Calculated properties

| formula | symmetry | theory | result |
|---|---|---|---|
| monoclinic Cs2SiS3 | C2/m, monoclinic | r²SCAN+rVV10 | volume of the conventional unit cell 779.5 Å³; number of formula units Z 4; volume per atom 32.48 Å³ |
| tetragonal TlGa2AlAs4 | I-42m, tetragonal | BEEF-vdW | conventional cell volume (Z = 2) 414.9 Å³ |
| orthorhombic SrMg2Ti2O7 | Imm2, orthorhombic | PET-OMat-S+D3(BJ) (machine-learned potential) | volume of the conventional unit cell 267.6 Å³; number of formula units Z 2; volume per atom 11.15 Å³ |
| tetragonal SrAgF4 | I4/mcm, tetragonal | HSE06 | cell volume V (24 atoms) 377.2 Å³ |
| B2 PdIn | - | r2SCAN | cell volume 35.00 Å³; number of formula units Z 1 |
| tetragonal HfZnAl2 | P4/mmm, tetragonal | revTPSS | volume of the conventional unit cell (4 atoms) 64.27 Å³ |
| rhombohedral CuScTe2 | R3m, rhombohedral | HSE06 | volume of the conventional unit cell (hexagonal axes, Z = 3) 319.6 Å³; volume per atom 26.63 Å³ |
| orthorhombic ReZrSe4 | Cmmm, orthorhombic | PET-OMat-S (machine-learned potential) | unit cell volume (12 atoms) 292.0 Å³ |
| monoclinic WMo2IrO8 | P2/m, monoclinic | PET-MAD-S 1.6 (machine-learned potential) | unit cell volume (Z = 1) 131.8 Å³; volume per atom 10.98 Å³ |
| orthorhombic Fe2Sn2Si | Cmme, orthorhombic | r2SCAN | volume of the conventional unit cell (Z = 4) 346.4 Å³ |
| tetragonal Tl2BiOF5 | I4mm, tetragonal | HSE06 | cell volume (18 atoms) 383.4 Å³ |
| trigonal BaSr2Bi2 | P-3m1, trigonal | PBEsol | unit cell volume (5 atoms) 205.4 Å³; volume per atom 41.09 Å³ |
| YScCu | I4mm | HSE06 | unit cell volume (Z = 2) 137.2 Å³ |
| IBr | Cmcm | r²SCAN+D3(BJ) | volume of the unit cell (8 atoms) 300.1 Å³; volume per atom 37.51 Å³ |
| tetragonal Tl2CdSiSe4 | I-42m, tetragonal | r²SCAN+rVV10 | unit cell volume (Z = 2) 426.2 Å³ |
| rhombohedral MgCdTe2 | R3m, rhombohedral | r2SCAN | unit cell volume (hexagonal axes) 413.6 Å³; number of formula units Z 3; volume per atom 34.47 Å³ |
| SrAlF6 | Fm-3m | LDA | cell volume V (Z = 4) 565.7 Å³ |
| Sc3AsSe6 | C2 | r²SCAN+rVV10 | unit cell volume (40 atoms) 978.8 Å³ |
| monoclinic C4H6S | C2/c, monoclinic | HSE06+D3(BJ) | cell volume V (132 atoms) 1405 Å³; volume per atom 10.65 Å³ |
| orthorhombic Al4Si3O12 | Pnma, orthorhombic | r2SCAN | unit cell volume 751.6 Å³; number of formula units Z 4; volume per atom 9.890 Å³ |
| hexagonal ordered Si0.5Ge0.5 | P-6m2, hexagonal | r2SCAN | unit cell volume (8 atoms) 171.2 Å³ |
| Ba2FeSbO6 | Fm-3m | r2SCAN | unit cell volume (Z = 4) 533.2 Å³ |
| orthorhombic KNa5Te3 | Cmcm, orthorhombic | r²SCAN+rVV10 | conventional cell volume (36 atoms) 1173 Å³ |
| CaWO4·2H2O | C2/c | r²SCAN+rVV10 | volume of the conventional unit cell 556.8 Å³; number of formula units Z 4 |